Calculated properties

SnIr2U2 [P4/mbm] was studied in r²SCAN (remark: other calculations of this phase find no net moment), where its magnetic moment per formula unit equals 3.37 μB.

IrAgTeO6 [P-31c] was studied in r²SCAN, where its magnetic moment per formula unit equals 0.00 μB.

AgSeO3 [C2/m] was studied in vdW-DF-cx, where its magnetic moment per formula unit equals 0.00 μB.

AlC2N [R-3m] was studied in r²SCAN, where its magnetic moment per formula unit equals 0.00 μB.